Calculated properties

| Crystal | Space group | System | Functional | Remark | Result |
|---|---|---|---|---|---|
| Ba<sub>2</sub>MgIn<sub>2</sub>Sb<sub>4</sub> | C2/m | - | r2SCAN+rVV10 | - | L* 72; CIELAB a* -3; color parameter b* -2; CIELAB chroma C* 4 |
| ZB InP | - | S<sub>P</sub>-V<sub>In</sub> | HSE06 | S_P–v_In can rearrange into a lower defect; v_In can rearrange into a lower defect | E<sub>bind</sub> (S<sub>P</sub><sup>+</sup> + V<sub>In</sub><sup>-</sup> ⇌ (S<sub>P</sub>-V<sub>In</sub>)<sup>0</sup>, positive if bound) 0.95 eV; E<sub>bind</sub> (S<sub>P</sub><sup>+</sup> + V<sub>In</sub><sup>2-</sup> ⇌ (S<sub>P</sub>-V<sub>In</sub>)<sup>-</sup>, positive if bound) 1.19 eV; E<sub>bind</sub> (S<sub>P</sub><sup>+</sup> + V<sub>In</sub><sup>3-</sup> ⇌ (S<sub>P</sub>-V<sub>In</sub>)<sup>2-</sup>, positive if bound) 1.41 eV |
| Ca<sub>3</sub>Cu<sub>2</sub>Zn<sub>4</sub> | C2/m | - | r²SCAN | - | K<sub>0</sub> 51 GPa |
| SrCu<sub>2</sub>O<sub>4</sub> | I4<sub>1</sub>/a | hole trapped by its own lattice distortion | r²SCAN | no self-trapped carrier was found | polaron stabilization energy 0.00 eV |
| eta-Nb<sub>3</sub>Fe<sub>3</sub>N | Fd-3m | neutral V<sub>N</sub> defect, N-rich chemical potentials | r²SCAN | - | unrelaxed defect formation energy 3.67 eV; ΔM<sub>net</sub> -0.7 μ_B |
| 1L WSSe (Se side down) contacted by Au(111) | - | - | r2SCAN+rVV10 | - | ideal work of separation (unrelaxed) 0.603 J/m²; sheet-to-surface distance 2.969 Å; work function Φ of the contact 5.249 eV; ΔE<sub>vac</sub> on adding the sheet -0.131 eV |
| VFeAlC | P-3m1 | - | r²SCAN | - | DOS at E<sub>F</sub> 0.51 per eV per atom |
| Ca4MgS5 | Immm | - | r²SCAN | - | energy above the hull (EAH) 28 meV/atom; cohesive energy (E<sub>coh</sub>) 4.76 eV/atom; crystal density 2.60 g/cm³ |
| FrZnBr<sub>3</sub> | C2/m | - | r2SCAN+rVV10 | - | splitting of the top two valence bands 0.13 eV |
| YBiO<sub>4</sub> | P2/c | valence-band holes | HSE06+SOC | - | thermopower at 900 K for a doping level of 1e+18 cm⁻³ 833 μV/K; thermopower at 900 K for a doping level of 1e+19 cm⁻³ 635 μV/K; thermopower at 900 K for a doping level of 1e+20 cm⁻³ 438 μV/K; thermopower at 900 K for a doping level of 1e+21 cm⁻³ 250 μV/K |
| Zn<sub>2</sub>GeSiN<sub>4</sub> | P2<sub>1</sub> | V<sub>Ge</sub> defect | r2SCAN with HSE06 band edges | - | ε(2+/+) − E<sub>v</sub> 1.29 eV; E<sub>c</sub> − ε(2+/+) 2.86 eV; ε(+/0) − E<sub>v</sub> 1.92 eV; E<sub>c</sub> − ε(+/0) 2.24 eV; ε(0/-) − E<sub>v</sub> 2.56 eV; E<sub>c</sub> − ε(0/-) 1.60 eV |
| BiHfTaO6 | P-31c | - | r²SCAN | - | splitting of the top two valence bands 1.18 eV |